Computed values

Q: What does BEEF-vdW, on RPBE's structures give for the (101) Pt₂GaGe surface (space group Pmn2₁, No. 31) (slab: large)?
A: The adsorption energy of O by BEEF-vdW is 0.73 eV, the adsorption energy of CO by BEEF-vdW is -0.73 eV and the adsorption energy of O less that of CO by BEEF-vdW is 1.46 eV.